Simulation summary

Calculations on Pt6TiY in P4/mmm, tetragonal with r2SCAN yield a plasma frequency along the a axis of 3.6 eV and a c-axis plasma frequency of 3.6 eV.